First-principles data

When Ag3Cu3Cd3Sb4S12 [R3] is calculated with r2SCAN, the density is 4.89 g/cc, the energy relative to competing phases is 30 meV atom⁻¹ and the cohesive energy is 3.14 eV/atom.
When AgAuAl₂O₄ [P6̄m2, hexagonal] is calculated with r2SCAN, the density is 7.93 g/cc, the energy relative to competing phases is 11 meV atom⁻¹ and the cohesive energy is 5.24 eV/atom.
We ran r²SCAN+rVV10 on amorphous titanium tellurium oxide (Ti₀.₈₅Te₀.₁₅O₂) (remark: a learned potential made the glass) and found that its density is 4.20 g/cc.
As measured, AlAsO4 (alarsite, P3121) has a density of 3.32 g/cm³. We ran r2SCAN on aluminium arsenate [Cmmm, orthorhombic] and found that its density is 5.13 g/cc, its energy relative to competing phases is 11 meV atom⁻¹ and its cohesive energy is 5.14 eV/atom.
When Li₂CdGe [Fm3̄m, cubic] is calculated with r²SCAN+D4, the density is 5.15 g/cc, the energy relative to competing phases is 69 meV atom⁻¹ and the electronic density of states at the Fermi level N(EF) is 0.31 per eV per atom.
When TiOs₂Si [Fm3̄m, cubic] is calculated with r2SCAN, the density is 14.02 g/cc, the average nearest-neighbour interatomic distance is 2.599 Å, the unit cell dimension a is 6.003 Å and the avg. NN distance at the Si site (8 neighbors) is 2.599 Å.
We ran optB86b-vdW on BaPt3Zn2 [Cmmm] and found that its density is 12.36 g/cc, its energy relative to competing phases is 129 meV atom⁻¹ and its electronic density of states at the Fermi level N(EF) is 0.24 per eV per atom.
We ran r²SCAN+rVV10 on ScVAsSe2 [P1] and found that its density is 5.20 g/cc, its energy relative to competing phases is 71 meV atom⁻¹, its cohesive energy is 4.80 eV/atom and its electronic density of states at the Fermi level N(EF) is 0.23 per eV per atom.